PET-MAD, on a structure that it relaxed and DFT didn't gives the (110) surface plane of cubic ErZrRu₂ (Fm3̄m, #225) an adsorption energy of N by a learned potential, which relaxed the structure of -1.53 eV.